Simulation summary

r2SCAN gives ScTi2 (Pmmn) a 3d orbital population per Sc atom (occupied states) of 2.0, a band center ε_3d − EF of occupied Sc states of -1.15 eV, a 3d orbital population per Ti atom (occupied states) of 2.9 and a band center ε_3d − EF of occupied Ti states of -1.02 eV.
r2SCAN gives intermetallic Cu5Au2 (#12) a 3d orbital population per Cu atom (occupied states) of 9.8, a band center ε_3d − EF of occupied Cu states of -2.70 eV, a 5d orbital population per Au atom (occupied states) of 9.7 and a band center ε_5d − EF of occupied Au states of -5.12 eV.